monoclinic Ag2In3 in C2/m, #12 by SevenNet-l3i5 (machine-learned potential) (remark: doubtful: it relaxed to a cell whose proportions differ from the given one's by over 8%) => volume of the unit cell 228.2 Å³, number of formula units Z 2
monoclinic Ba5Ge2S19Zr5 in P2_1/m, #11 by r2SCAN+rVV10 => volume of the unit cell 1510 Å³, number of atoms in the cell 62
orthorhombic CoCuF7K in Imma, #74 by r2SCAN+U => volume of the unit cell 554.8 Å³, number of atoms in the cell 40
rhombohedral Fe3Ni in R-3m, #166 by EAM (force field) => volume of the unit cell (hexagonal axes) 139.8 Å³, number of formula units Z 3
hexagonal CuMgO2 in P-6m2, #187 by DFT-PBEsol => volume of the unit cell (4 atoms) 43.48 Å³
monoclinic Cu2I4Sn in C2/m, #12 by r2SCAN+rVV10 => volume of the unit cell (14 atoms) 469.0 Å³, volume per atom 33.50 Å³
chalcopyrite AgAlTe2 by HSEsol => volume of the unit cell 476.3 Å³, number of atoms in the cell 16
wurtzite GaN in P63mc by DFT-PBEsol => volume of the unit cell 45.49 Å³, number of formula units Z 2